Simulation summary

Q: What does r2SCAN+rVV10 give for Fm-3m Ag(110) on F-43m ZnTe(110), fit 2 (remark: this method failed a lab check: work of separation)?
A: The work of separation is 0.817 J/m².